Calculated properties

Calculations on ZrNbSn in I4/mmm, no. 139 with r²SCAN yield a total magnetic moment per atom of 0.00 Bohr magnetons per atom. With r2SCAN+U, we obtain for LiNbO3-type nickel titanium trioxide a basal-plane hole effective mass of 5.0 m₀ and a hole effective mass along c of 3.6 m₀. With r²SCAN, we obtain for CaLa2Pd4Ga2 in C2/m, no. 12 a mean Bader atomic volume of calcium of 15.1 Å^3, a mean Bader atomic volume of lanthanum of 23.2 Å^3, a mean Bader atomic volume of palladium of 24.1 Å^3 and a mean Bader atomic volume of gallium of 20.1 Å^3. With PBEsol, we obtain for CdZnSn2SbP3 in P1, no. 1 (pressurized to 8 GPa) a V/N of 23.1 Å³/atom. Calculations on CaLaRh2Ga4 in Amm2, no. 38 with r²SCAN yield a ρλ along the worst axis of 19.2 ×10⁻¹⁶ Ω m². With r²SCAN, we obtain for WCo in P63/mmc an EFG tensor eigenvalue Vzz for Co of 0.37 ×10²¹ V/m², an asymmetry parameter η of the Co EFG tensor of 0.41, an unsigned quadrupole coupling constant (QCC) of Co of 3.74 MHz and a highest nuclear quadrupole resonance frequency of cobalt of 0.787 MHz. Calculations on a β-Al0.5In0.25Ga1.25O3/β-AlInxGa1−xO3 (x = 0.25) heterostructure on β-Ga2O3(001) with a dielectric-dependent hybrid with spin–orbit coupling (remark: this method failed a lab check: barrier for holes) yield a valence band offset (β-Al0.5In0.25Ga1.25O3 relative to β-AlIn0.25Ga0.75O3) of 0.199 eV. With r2SCAN with spin–orbit coupling, we obtain for CuAl5Te8 in P-42m a magnitude of the valence-band spin splitting of 0.00 meV, a spin splitting of the conduction band of 0.00 meV and a spin-splitting coefficient αCB of 0.11 eV Å. With r²SCAN, we obtain for Am2Pd2Zn in Immm an intraband plasma frequency of 3.89 eV, a √⟨v_F²⟩ of 4.54 ×10⁵ m/s, a ρ0λ product of 17.5 ×10⁻¹⁶ Ω m², a minimum plasma frequency of 3.21 eV, a maximum Drude plasma frequency of 4.60 eV and an electrical resistivity times electron mean free path (ρ·λ) for transport along the best axis of 13.8 ×10⁻¹⁶ Ω m². Calculations on n-type conduction in DyRh3Si2 in P6/mmm, no. 191 with r2SCAN with spin–orbit coupling (remark: The undoped crystal's own electrons and holes change the coefficient by 10 μV/K or more up to 10²¹ per cm³ at 300 K, up to 10²¹ at 600 K and up to 10²¹ at 900 K, and the second set's often at heavier doping and lower temperature too. Those values hang on the overlap, and on giving electrons and holes the same relaxation time) yield an absolute Seebeck coefficient S(T = 600 K) at doping level N = 1e+18 cm⁻³ of -5 uV/K, an absolute Seebeck coefficient S(T = 600 K) at doping level N = 1e+19 cm⁻³ of -5 uV/K, an absolute Seebeck coefficient S(T = 600 K) at doping level N = 1e+20 cm⁻³ of -5 uV/K and an absolute Seebeck coefficient S(T = 600 K) at doping level N = 1e+21 cm⁻³ of -7 uV/K. With r2SCAN with spin–orbit coupling, we obtain for p-type carriers in Al6Ge5 in R-3c, no. 167 (remark: The undoped crystal's own electrons and holes change the coefficient by 10 μV/K or more up to 10¹⁸ per cm³ at 600 K and up to 10¹⁹ at 900 K, and the second set's often at heavier doping and lower temperature too. Those values, of which some even have their sign reversed, hang on the gap, and on giving electrons and holes the same relaxation time. r2SCAN usually makes a gap too narrow. HSE06 gives these bands a gap of 0.78 eV) a maximum PF/τ at 300 K of 21 ×10¹⁰ W/(m K² s), a maximum PF/τ at 600 K of 59 ×10¹⁰ W/(m K² s) and a maximum PF/τ at 900 K of 98 ×10¹⁰ W/(m K² s). Calculations on NbMoRhPt in Pmmm, no. 47 with r²SCAN yield a mean Bader atomic volume of niobium of 12.5 Å^3, a mean Bader atomic volume of molybdenum of 14.1 Å^3, a mean Bader atomic volume of rhodium of 16.0 Å^3 and a mean Bader atomic volume of platinum of 18.6 Å^3. Calculations on nevskite (bismuth monoselenide) in P-3m1, no. 164 with HSE06 with spin–orbit coupling yield a S_undoped(300 K) of -25 uV/K, a S_undoped(600 K) of -31 uV/K and a S_undoped(900 K) of -45 uV/K. With r²SCAN, we obtain for TiCu3Zn in Cmcm, no. 63 a DOS at the Fermi level of 0.28 per eV per atom. With r²SCAN, we obtain for Sc2NiIn2Sn4 in Cmmm, no. 65 an Im ε_inter at ħω = 3 eV of 18 and an Im ε_inter at ħω = 5 eV of 8.3. With r2SCAN+U, we obtain for K3Fe2O4 in Fdd2, no. 43 an E above hull of 36 meV atom⁻¹ and a ρ of 3.39 g cm⁻³. Calculations on the (0001) surface of TaNbInC in P-6m2 (ending in Ta over C) with r²SCAN yield a work function of 4.95 eV. Calculations on molybdenum hemicarbide in P-31m, no. 162 with PBEsol yield a frequency of the lowest Γ-point optical mode (negative values denote imaginary frequencies) of 131.7 1/cm. Calculations on MgNiSnO4 in P4122 (double counting: following, bands: r2scan, kelvin: 600) with r2SCAN+DMFT at 600 K, paramagnetic yield a theoretical paramagnetic-phase band gap from dynamical mean-field theory of 3.6 eV, a maximum persistent local magnetic moment along one axis in the paramagnetic state (DMFT) of 1.88 μB and a largest instantaneous local magnetic moment along one axis from DMFT of 1.91 μB. With r2SCAN with HSE06 band edges, we obtain for interstitial Ti in Ruddlesden–Popper Sr3Ti2O7 in I4/mmm (in the growth that favours it most) (remark: further charges may be stable) a charge-state +4 formation energy (EF at the VB maximum) of -10.39 eV, a charge-state +3 formation energy (EF at the VB maximum) of -6.97 eV and a charge-state +2 formation energy (EF at the VB maximum) of -3.54 eV. Calculations on Sr3Ag4Sb4(001) surface in Immm, no. 71 (terminated by Sr over 2 Ag) with r2SCAN+rVV10 yield a work function of 2.45 eV. With r2SCAN+rVV10, we obtain for FrZnAmSe3 in Cmcm a V/N of 31.4 Å³/atom. With r²SCAN, we obtain for YZrSn in P4/nmm, no. 129 a ΔHf of -0.71 eV atom⁻¹. With r2SCAN+rVV10, we obtain for C14H12CdN4OS2 in C2/c a bulk elastic modulus of 19 GPa.